First-principles data

| compound | symmetry | case | functional | Ne binding energy (one added atom) [eV] | relaxation volume of one Ne interstitial [Å³] | net spin moment change of the simulation cell after inserting one neon atom [μ_B] |
|---|---|---|---|---|---|---|
| Mg2TeSe | R3m | Ne interstitial (Ne_i) | r2SCAN+rVV10 | -0.54 | 8.3 | 0.00 |